Simulation summary

According to DFT-r2SCAN, Cd2Si2AsP3 (C2) (remark: signs depend on the cell's orientation) has a lattice contribution to the linear electro-optic coefficient r$_{32}$ of -0.02 pm/V, a lattice contribution to the linear electro-optic coefficient r$_{43}$ of 0.01 pm/V, a lattice contribution to the linear electro-optic coefficient r$_{12}$ of 0.04 pm/V, a lattice contribution to the linear electro-optic coefficient r$_{61}$ of 0.05 pm/V, a lattice contribution to the linear electro-optic coefficient r$_{41}$ of -0.13 pm/V and a lattice contribution to the linear electro-optic coefficient r$_{52}$ of -0.06 pm/V.
According to DFT-r2SCAN, tetragonal Y$_{2}$Si$_{3}$O$_{3}$N$_{4}$ (P$\bar{4}$2$_{1}$m, No. 113) (remark: signs depend on the cell's orientation) has a lattice contribution to the linear electro-optic coefficient r$_{41}$ of 0.23 pm/V and a lattice contribution to the linear electro-optic coefficient r$_{63}$ of 0.19 pm/V.
At the DFT-r2SCAN level, CaGeS2 (Pmc21) (remark: signs depend on the cell's orientation) shows a lattice contribution to the linear electro-optic coefficient r$_{33}$ of 6.63 pm/V, a lattice contribution to the linear electro-optic coefficient r$_{51}$ of 1.91 pm/V, a lattice contribution to the linear electro-optic coefficient r$_{23}$ of 3.42 pm/V, a lattice contribution to the linear electro-optic coefficient r$_{42}$ of 0.41 pm/V and a lattice contribution to the linear electro-optic coefficient r$_{13}$ of -1.34 pm/V.
According to DFT-r2SCAN, monoclinic Cu$_{3}$POSe$_{3}$ (Cm, No. 8) (remark: signs depend on the cell's orientation) has a lattice contribution to the linear electro-optic coefficient r$_{31}$ of -1.61 pm/V, a lattice contribution to the linear electro-optic coefficient r$_{53}$ of -1.21 pm/V, a lattice contribution to the linear electro-optic coefficient r$_{11}$ of 0.61 pm/V, a lattice contribution to the linear electro-optic coefficient r$_{23}$ of -0.22 pm/V, a lattice contribution to the linear electro-optic coefficient r$_{42}$ of 2.46 pm/V and a lattice contribution to the linear electro-optic coefficient r$_{13}$ of -0.26 pm/V.